Ca3BN3 in P4/mmm
functional: strained cells' levels (r2SCAN, without spin-orbit coupling)
hole deformation potential: 2.9 eV

Cu2HgSiTe4 in I-42m, temperature: 600, bands: hse06, carriers: holes, doping: 19
functional: strained cells' levels (r2SCAN, without spin-orbit coupling)
hole deformation potential: 2.6 eV

Na6WP4 in P63mc
functional: strained cells' levels (r2SCAN, without spin-orbit coupling)
hole deformation potential: 1.8 eV

NaCl-type barium polonide
functional: strained cells' levels (r2SCAN, without spin-orbit coupling)
hole deformation potential: 1.6 eV